First-principles data

formula & space group & functional & result \\
\hline
NiBr$_{2}$ (nickelous bromide) & P-3m1, #164 & rev-vdW-DF2 & volume of the conventional unit cell 69.55 Å³; number of atoms in the cell 3 \\
Sn$_{2}$InAgBa & I4mm, #107 & r2SCAN meta-GGA & unit-cell volume 287.1 Å³; number of atoms in the cell 10 \\